Simulation summary

formula; symmetry; theory; net moment [μB per atom]; observed
VFeRuGe; F-43m; DFT-r2SCAN; 0.00; -
orthorhombic BiInTe; Pnma; r2SCAN+rVV10; 0.00; -
rhombohedral osmium(III) chloride (OsCl3); R-3m; r2SCAN+rVV10; 0.00; -
tetragonal V3P; P42/n; DFT-r2SCAN; 0.00; -
rhombohedral In2AlVO6; R3; r2SCAN+U; 0.00; -
hexagonal iron monogermanide; -; TM; 0.70; FeGe (B20, P213): saturation moment per atom 0.5 μB (bulk, field-saturated helimagnet)
monoclinic zinc dicyanoaurate(I) (ZnAu2(CN)4); C2/c; r2SCAN+rVV10; 0.00; -
monoclinic LiPb2OsO6; P21/c; DFT-r2SCAN; 0.10; -
monoclinic Rb2Sb4S7; P21/c; r2SCAN+rVV10; 0.00; -
NaLiRuF6; C2/c; DFT-r2SCAN; 0.22; -
HgNp2Cl7; Cmmm; r2SCAN+rVV10; 0.00; -
tetragonal Pt2NiGa; P4/mmm; DFT-r2SCAN; 0.22; -
tetragonal SrCu2S2; I41/amd; DFT-r2SCAN; 0.00; -
MgRhF6; P312; DFT-r2SCAN; 0.00; -
hexagonal SnMo2Se5; P63mc; r2SCAN+rVV10; 0.00; -
tetragonal Sr2CaRuO6; I4/m; DFT-PBEsol; 0.20; -